First-principles data

PET-MAD-S 1.6 (machine-learned potential) gives orthorhombic WTiSi2 in Pmm2 a VRH shear modulus G of 69.90 GPa, an E_Hill of 185.4 GPa, a νH of 0.327, an aggregate compressional wave velocity VP of 5.738 km/s, a speed of sound (shear waves, polycrystal) of 2.911 km/s and a Debye temperature from elastic constants of 398.5 K. PBEsol predicts that rhombohedral Sr2Pt in R-3m has a room-temperature resistivity of 21.5 μΩ-cm.